When AgCu5Pb2 (Amm2) is calculated with SevenNet-l3i5 (machine-learned potential), the cell volume V is 269.7 Å³ and the number of atoms in the cell is 16.

We ran EAM (force field) on CuZr (Cmcm) (remark: doubtful: it relaxed to a cell whose proportions differ from the given one's by over 8%) and found that its cell volume V (8 atoms) is 145.5 Å³ and its volume per atom is 18.18 Å³.

When monoclinic Na2CdSiSeS3 (#8) is calculated with HSEsol, the cell volume V (16 atoms) is 336.5 Å³.

We ran MS-PBEl on hexagonal Hf4N2AsS (#187) and found that its cell volume V is 117.1 Å³ and its number of atoms in the cell is 8.

We ran r2SCAN meta-GGA on tetragonal NaAcPb2Se4 (#139) and found that its cell volume V is 477.3 Å³, its number of formula units Z is 2 and its volume per atom is 29.83 Å³.

When trigonal bismuth(III) telluride (#165) is calculated with optB88-vdW, the cell volume V is 2619 Å³, the number of formula units Z is 14 and the volume per atom is 37.42 Å³.

We ran MEAM (force field) on hcp calcium (#194) and found that its cell volume V is 87.02 Å³ and its number of atoms in the cell is 2.

We ran HSE06 hybrid DFT on orthorhombic RuCuO3 (#47) and found that its cell volume V is 55.62 Å³ and its number of formula units Z is 1.

When monoclinic C8H4I2O2 (#15) is calculated with rVV10, the cell volume V is 923.6 Å³, the number of formula units Z is 4 and the volume per atom is 14.43 Å³.

We ran DFT (PBEsol) on PbB2HfO6 (R-3) and found that its cell volume V (hexagonal axes, Z = 3) is 366.0 Å³.

We ran DFT-LDA on cubic LiWO3 (#221) and found that its cell volume V is 55.77 Å³ and its number of atoms in the cell is 5.

We ran MACE-MPA-0 (machine-learned potential) on tetragonal NiIr (#123) and found that its cell volume V (Z = 1) is 25.67 Å³.

We ran r2SCAN meta-GGA on tetragonal Ti5Ru3 (#123) and found that its cell volume V (Z = 1) is 119.6 Å³.

We ran PET-MAD-S 1.6 (machine-learned potential) on rhombohedral Mo4Pt (#166) and found that its cell volume V (hexagonal axes, Z = 3) is 235.1 Å³.

When monoclinic RbKNaTlF6 (#4) is calculated with HSEsol, the cell volume V is 356.8 Å³ and the number of atoms in the cell is 20.

When LuAlO3 (Imma) is calculated with r2SCAN meta-GGA, the cell volume V (Z = 4) is 198.4 Å³.

When rhombohedral silver bismuth telluride (#166) is calculated with optB86b-vdW, the cell volume V (hexagonal axes, 12 atoms) is 349.7 Å³.

When triclinic CuSnF6 (#2) is calculated with CHGNet 0.3.0 (machine-learned potential), the cell volume V is 113.2 Å³, the number of formula units Z is 1 and the volume per atom is 14.15 Å³.

We ran GFN1-xTB (tight binding) on trigonal GaAl5P3As3 (#156) and found that its cell volume V is 261.4 Å³, its number of formula units Z is 1 and its volume per atom is 21.78 Å³.

When tetragonal K2MgSnS4 (#121) is calculated with DFT-LDA, the cell volume V is 369.2 Å³ and the number of formula units Z is 2.

When CaSn2S3 (I4/mmm) is calculated with DFT (PBEsol), the cell volume V (12 atoms) is 281.2 Å³.

When tetragonal MgCd4S5 (#82) is calculated with DFT (PBEsol), the cell volume V is 484.7 Å³ and the number of formula units Z is 2.

We ran r²SCAN+SOC on A15 V3Sb (#223) and found that its cell volume V is 118.0 Å³ and its number of atoms in the cell is 8.

We ran RPBE on L12 TaIr3 and found that its cell volume V (4 atoms) is 61.09 Å³ and its volume per atom is 15.27 Å³.

We ran PBE+U on hexagonal SrMnSi3O9 (#188) and found that its cell volume V (Z = 2) is 361.5 Å³.

When rock-salt scandium mononitride (#225) is calculated with DFT (PBEsol), the cell volume V (Z = 4) is 89.08 Å³.

When tetragonal Pt6Pb2P (#139) is calculated with r2SCAN meta-GGA, the cell volume V is 323.3 Å³ and the number of formula units Z is 2.

When PbGe2Si5 (I-42m) is calculated with HSE06 hybrid DFT, the cell volume V (16 atoms) is 363.5 Å³.

When monoclinic Lu2BiTe (#12) is calculated with HSE06 hybrid DFT, the cell volume V is 229.8 Å³, the number of formula units Z is 2 and the volume per atom is 28.73 Å³.

When cubic Zr3Sn (#221) is calculated with MS2, the cell volume V is 87.72 Å³ and the number of atoms in the cell is 4.

When orthorhombic Rb2KP (#63) is calculated with r2SCAN meta-GGA, the cell volume V (16 atoms) is 614.1 Å³.

We ran r2SCAN meta-GGA on V3Cr3GaGe (Ia-3) and found that its cell volume V is 856.3 Å³ and its number of atoms in the cell is 64.